Calculated properties

Calculations on La2CuAg3 (Pmm2) with DFT (r2SCAN) yield a nearest neighbours (Cu–Ag) of 2.63 Å, a nearest neighbours (Ag–Ag) of 2.75 Å, a nearest neighbours (La–Ag) of 3.18 Å and a nearest neighbours (La–Cu) of 3.20 Å. Calculations on In4HgSe3 (Pmn21) with DFT (PBEsol) yield a lattice constant a of 9.136 Å, a lattice constant b of 7.999 Å and a lattice constant c of 7.074 Å. With r2SCAN+rVV10, we obtain for MgInGaTe2Se2 (C2, monoclinic) a density of 4.93 g/cm³ and a cohesive energy of 3.29 eV/atom. With DFT (r2SCAN), we obtain for NbVAl (Imma) a net moment of 0.00 μB per atom. With DFT (r2SCAN), we obtain for CaIn3 (P63/mmc, hexagonal) a unscreened plasma energy of free electrons of 5.70 eV, a least unscreened plasma energy over polarisations of 5.58 eV, a lowest plasmon of 11.33 eV, a plasmonic quality −ε1/ε2 at 633 nm of 1.5, a sunlight absorbed by an opaque piece of 21 % and a daylight through a 10 nm film of 23 %. With DFT (r2SCAN), we obtain for Hf3Zr3GaBi2 (P-62m, hexagonal) ((11-20) biaxial strain, ε∥ = +4.5%, ε⊥ = 0) a mean distance to the nearest neighbour of 2.907 Å, a shortest distance from Hf to its first shell of neighbours of 2.745 Å and a longest distance from Hf to its first shell of neighbours of 3.692 Å. With DFT (r2SCAN), we obtain for Ru3Co (Pmm2, orthorhombic) a lattice constant a of 2.683 Å, a lattice constant b of 4.185 Å, a lattice constant c of 4.592 Å, a density of 11.66 g/cm³ and a mean distance to the nearest neighbour of 2.586 Å. Calculations on ScMgCo (Cmcm) with DFT (r2SCAN) yield a log moment slope with log volume of 0.88 and a hydrostatic bulk modulus of 59.6 GPa.